When the Ti 2p photoelectron line of ordered Ba₀.₇₅Sr₀.₂₅TiO₃ (#107) (reference: titanium, in space group 194) is calculated with DFT (r2SCAN), the binding energy from the valence band top is 455.51 eV, the binding energy shift is 1.71 eV, the initial state part of the shift is -0.03 eV and the screening part of the shift is 1.74 eV.